r²SCAN predicts that MgSc$_{2}$S$_{4}$ (No. 227) has a c$_{v}$ at 298 K of 0.642 J g⁻¹ K⁻¹.